Computed values

Calculations on Tl$_2$PtC$_4$N$_4$ (No. 2) with r²SCAN yield a cell volume of 206.7 Å³ and a number of formula units Z of 1.
With AM05, we obtain for Ti2SnO6 (C222) a cell volume (18 atoms) of 374.1 Å³.
Calculations on Y2NbRu5Si2 (P4/mbm) with r²SCAN yield a cell volume (Z = 2) of 323.2 Å³ and a volume per atom of 16.16 Å³.
Calculations on AlB$_5$N$_3$P$_3$ (No. 8) with PBE+D3(BJ) yield a cell volume of 284.3 Å³ and a number of formula units Z of 2.
Calculations on hafnium chromium nitride (Hf$_2$CrN$_3$) (No. 164) with MACE-MPA-0 (machine-learned potential) yield a cell volume of 62.89 Å³, a number of formula units Z of 1 and a volume per atom of 10.48 Å³.
Calculations on Bi3SbF12 (Pm) with r²SCAN yield a cell volume of 224.8 Å³ and a number of atoms in the cell of 16.
Calculations on intermetallic NaIn$_2$ (No. 139) with PW91 yield a cell volume of 163.2 Å³ and a number of formula units Z of 2.
With r²SCAN, we obtain for barium hafnium sulfide (BaHf$_2$S$_4$) (No. 11) a cell volume of 345.7 Å³ and a number of formula units Z of 2.
Calculations on calcium gallium indium sulfide (CaGaInS$_4$) (No. 125) with SevenNet-0 (machine-learned potential) yield a cell volume (Z = 2) of 333.1 Å³.
Calculations on In3Te4 (R-3m) with r²SCAN+rVV10 yield a cell volume (hexagonal axes) of 743.4 Å³, a number of atoms in the cell of 21 and a volume per atom of 35.40 Å³.
Calculations on Al$_2$Rb$_2$Se$_3$S (No. 15) with HSEsol yield a cell volume of 1820 Å³, a number of formula units Z of 8 and a volume per atom of 28.43 Å³.
Calculations on ordered Mg$_{0.5}$Zn$_{0.5}$O (No. 65) with PBE+D3(BJ) yield a cell volume (16 atoms) of 200.2 Å³.